tetragonal YMg2Zr5CN7 (space group I4mm); r2SCAN; width of the clear window above the lowest plasmon: 0.00 eV; width of the hyperbolic range of photon energy: 0.00 eV; chroma C*: 20; lightness L*: 43; redness a*: -5; yellowness b*: -19
tetragonal ZnCrSi4O10 (space group P4/ncc); r²SCAN+U; formation energy: -2.75 eV per atom